Computed values

interface of K$_x$Ag$_{1-x}$NbO$_3$ (x = 0.5) with Sr$_x$Pb$_{1-x}$TiO$_3$ (x = 0.5) on a (001) KTa$_{0.5}$Sb$_{0.5}$O$_3$ substrate by a dielectric-dependent hybrid with spin–orbit coupling (remark: this method failed a lab check: barrier for electrons) -> conduction band offset of Sr$_{0.5}$Pb$_{0.5}$TiO$_3$ with respect to K$_{0.5}$Ag$_{0.5}$NbO$_3$ 0.522 eV
interface of Hg$_{0.125}$Zn$_{0.625}$Cd$_{0.25}$S with ZnSe on a (001) Cd$_{0.0625}$Mg$_{0.9375}$S substrate by HSE06 with spin–orbit coupling -> conduction band offset of ZnSe with respect to Hg$_{0.125}$Zn$_{0.625}$Cd$_{0.25}$S 0.440 eV, valence band offset of Hg$_{0.125}$Zn$_{0.625}$Cd$_{0.25}$S with respect to ZnSe -0.435 eV, calculated band gap E$_g$ of Hg$_{0.125}$Zn$_{0.625}$Cd$_{0.25}$S 2.301 eV, calculated band gap E$_g$ of ZnSe 2.307 eV
interface of In$_{0.6875}$Al$_{0.0625}$Ga$_{0.25}$P with GaAs on a (001) GaAs substrate by HSE06 with spin–orbit coupling -> conduction band offset of GaAs with respect to In$_{0.6875}$Al$_{0.0625}$Ga$_{0.25}$P -0.053 eV, valence band offset of In$_{0.6875}$Al$_{0.0625}$Ga$_{0.25}$P with respect to GaAs -0.421 eV, calculated band gap E$_g$ of In$_{0.6875}$Al$_{0.0625}$Ga$_{0.25}$P 1.779 eV, calculated band gap E$_g$ of GaAs 1.304 eV
interface of Hg$_{0.3125}$Zn$_{0.4375}$Cd$_{0.25}$Se$_{0.625}$Te$_{0.375}$ with CdSe$_{1-x}$Te$_x$ (x = 0.125) on a (001) GaSb substrate by HSE06 with spin–orbit coupling -> conduction band offset of CdSe$_{0.875}$Te$_{0.125}$ with respect to Hg$_{0.3125}$Zn$_{0.4375}$Cd$_{0.25}$Se$_{0.625}$Te$_{0.375}$ 0.024 eV, valence band offset of Hg$_{0.3125}$Zn$_{0.4375}$Cd$_{0.25}$Se$_{0.625}$Te$_{0.375}$ with respect to CdSe$_{0.875}$Te$_{0.125}$ 0.317 eV, calculated band gap E$_g$ of Hg$_{0.3125}$Zn$_{0.4375}$Cd$_{0.25}$Se$_{0.625}$Te$_{0.375}$ 0.888 eV, calculated band gap E$_g$ of CdSe$_{0.875}$Te$_{0.125}$ 1.229 eV